First-principles data

crystal	space group	theory	result
tungsten ruthenium boride W<sub>2</sub>Ru<sub>6</sub>B	Fm-3m, cubic	r²SCAN	avg. Bader vol. (W) 14.0 Å³; avg. Bader vol. (Ru) 14.4 Å³; avg. Bader vol. (B) 5.5 Å³
rubidium thallium aluminum arsenide Rb<sub>2</sub>TlAlAs<sub>2</sub>	Ibam, orthorhombic	r²SCAN+rVV10	avg. Bader vol. (Rb) 30.8 Å³; avg. Bader vol. (Tl) 30.4 Å³; avg. Bader vol. (Al) 8.4 Å³; avg. Bader vol. (As) 42.8 Å³
vanadium tungsten phosphide VWP<sub>2</sub>	Pmc2<sub>1</sub>, orthorhombic	r²SCAN	avg. Bader vol. (V) 9.3 Å³; avg. Bader vol. (W) 14.0 Å³; avg. Bader vol. (P) 16.3 Å³
Y<sub>2</sub>Ni<sub>3</sub>Al<sub>9</sub> intermetallic	Cmcm, orthorhombic	r²SCAN	avg. Bader vol. (Y) 15.5 Å³; avg. Bader vol. (Ni) 25.2 Å³; avg. Bader vol. (Al) 12.6 Å³
C<sub>13</sub>H<sub>18</sub>N<sub>2</sub>O<sub>4</sub>	P-1, triclinic	r²SCAN+rVV10	avg. Bader vol. (C) 9.8 Å³; avg. Bader vol. (H) 4.9 Å³; avg. Bader vol. (O) 18.2 Å³; avg. Bader vol. (N) 15.9 Å³
YPd<sub>2</sub>Al intermetallic	R-3m, rhombohedral	r²SCAN	avg. Bader vol. (Y) 15.2 Å³; avg. Bader vol. (Pd) 25.1 Å³; avg. Bader vol. (Al) 10.0 Å³
magnesium tin oxide Mg<sub>2</sub>Sn<sub>9</sub>O<sub>13</sub>	C2/m, monoclinic	r²SCAN	avg. Bader vol. (Mg) 4.8 Å³; avg. Bader vol. (Sn) 18.9 Å³; avg. Bader vol. (O) 14.1 Å³
PdTeS	C2/m, monoclinic	r²SCAN	avg. Bader vol. (Pd) 17.3 Å³; avg. Bader vol. (Te) 28.4 Å³; avg. Bader vol. (S) 22.0 Å³
calcium yttrium manganese selenide Ca<sub>3</sub>Y<sub>3</sub>MnSe<sub>8</sub>	R-3m, rhombohedral	r²SCAN+rVV10	avg. Bader vol. (Ca) 13.6 Å³; avg. Bader vol. (Y) 15.3 Å³; avg. Bader vol. (Mn) 13.1 Å³; avg. Bader vol. (Se) 35.5 Å³
Tl3Bi3US8	R-3m	r²SCAN+rVV10	avg. Bader vol. (Tl) 30.6 Å³; avg. Bader vol. (Bi) 22.1 Å³; avg. Bader vol. (U) 19.7 Å³; avg. Bader vol. (S) 29.6 Å³
Na4In3GaO8	R-3m	r²SCAN	avg. Bader vol. (Na) 7.9 Å³; avg. Bader vol. (In) 11.7 Å³; avg. Bader vol. (Ga) 7.7 Å³; avg. Bader vol. (O) 14.4 Å³
silver(I) orthoborate	R32, rhombohedral	r²SCAN	avg. Bader vol. (Ag) 18.0 Å³; avg. Bader vol. (B) 1.6 Å³; avg. Bader vol. (O) 12.7 Å³
potassium sodium aluminum hydride KNaAl<sub>2</sub>H<sub>8</sub>	R-3m, rhombohedral	r²SCAN	avg. Bader vol. (K) 22.1 Å³; avg. Bader vol. (Na) 9.7 Å³; avg. Bader vol. (Al) 6.0 Å³; avg. Bader vol. (H) 14.9 Å³
CdCu<sub>2</sub>SiTe<sub>2</sub>S<sub>2</sub>	C2, monoclinic	r²SCAN	avg. Bader vol. (Cu) 15.5 Å³; avg. Bader vol. (Cd) 21.5 Å³; avg. Bader vol. (Si) 11.4 Å³; avg. Bader vol. (Te) 35.0 Å³; avg. Bader vol. (S) 25.9 Å³
Be<sub>2</sub>SrSi<sub>2</sub>O<sub>7</sub>	Pmn2<sub>1</sub>, orthorhombic	r²SCAN	avg. Bader vol. (Sr) 17.9 Å³; avg. Bader vol. (Be) 1.4 Å³; avg. Bader vol. (Si) 2.7 Å³; avg. Bader vol. (O) 14.5 Å³
Ta<sub>2</sub>NbRh<sub>3</sub> intermetallic	P4/mmm, tetragonal	r²SCAN	avg. Bader vol. (Ta) 13.7 Å³; avg. Bader vol. (Nb) 13.8 Å³; avg. Bader vol. (Rh) 17.5 Å³